1. ordered Cd0.5Zn0.5O (space group P2_1): r2SCAN meta-GGA EFG Vzz (Cd) -8.10 ×10²¹ V/m², EFG asymmetry parameter η at the Cd site 0.96, EFG Vzz (Zn) 4.04 ×10²¹ V/m², EFG asymmetry parameter η at the Zn site 0.87, magnitude of the Zn quadrupole coupling constant 11.9 MHz, frequency of the uppermost Zn NQR line 3.22 MHz